Calculated properties

The (001) surface of Sr2ZnBiP in P21/m (ending in Sr over Bi) was studied in r2SCAN+rVV10, where its Δz of surface Sr (positive away from the slab center) equals -0.23 Å.
The (011) facet of MnP-type IrSi in Pnma (outermost layer Si, subsurface Ir) was studied in r2SCAN, where its Δz of surface Si (positive away from the slab center) equals -0.30 Å.